DFT results

* Sr2FeAgO6 (R-3): AM05 mean atomic volume 12.1 Å³/atom
* SrTlCl3 (Pnma, no. 62): DFT (r2SCAN) shear modulus of elasticity 8 GPa, Young's modulus 21 GPa
* AgCuF3 (Imma): DFT (r2SCAN) d(log moment)/d(log volume) 0.03, bulk modulus −V(∂P/∂V) 103 GPa
* PtCaTeO6 (P312, no. 149), temperature: 300 K: DFT (r2SCAN) lattice thermal conductivity κL of an individual 100 nm crystallite along the a axis 12 W/(m K), κL ∥ b (within one 100 nm grain) 12 W/(m K), κL along c in a single 100 nm grain 3.5 W/(m K)